compound; symmetry; system; method; result
Sr(VO)2(PO4)2; Fdd2; (010) surface, ending in V over 2 O; r2SCAN+U; V magnetic moment (topmost sites, within atomic spheres) 0.71 μ_B
monoclinic Cu2O8Ru3; C2/m, No. 12; (4 2 -1) surface, terminated by Cu over Ru3O8; r²SCAN; "Cu magnetic moment (topmost sites, within atomic spheres) 0.02 μ_B; Ru magnetic moment (topmost sites, within atomic spheres) 0.65 μ_B"
AgRu(SO4)2; C2/m; (001) surface, ending in half a plane of Ag over O; r²SCAN; Ru magnetic moment (topmost sites, within atomic spheres) 0.61 μ_B
triclinic C10H8CoN8O2; P-1, No. 2; (1 0 0) surface, terminated by a half-occupied layer of O2H2 over a half-occupied layer of H, CNH2 (out of C2N2H2), a half-occupied layer of C, H, CN (out of C2N2H2), a half-occupied layer of H, H, a half-occupied layer of O2H2 and N; r2SCAN+rVV10; Co magnetic moment (topmost sites, within atomic spheres) 2.49 μ_B
hexagonal K6MnS4; P63mc, No. 186; (11-20) surface, terminated by K over KS; r2SCAN+rVV10; Mn magnetic moment (topmost sites, within atomic spheres) 4.20 μ_B
monoclinic Cr3MnZr2; C2/m, No. 12; (0 0 1) surface, terminated by a half-occupied layer of Mn over Zr; r²SCAN; "Mn magnetic moment (topmost sites, within atomic spheres) 3.96 μ_B; Cr magnetic moment (topmost sites, within atomic spheres) 2.87 μ_B"
B2 zirconium cobalt; Pm-3m, No. 221; (1 1 1) surface, terminated by a half-occupied layer of Co over Zr; r²SCAN; Co magnetic moment (topmost sites, within atomic spheres) 0.84 μ_B
tetragonal CuFeO3SSr2; P4/nmm, No. 129; (1 0 1) surface, terminated by O over Fe; r²SCAN; Fe magnetic moment (topmost sites, within atomic spheres) 3.53 μ_B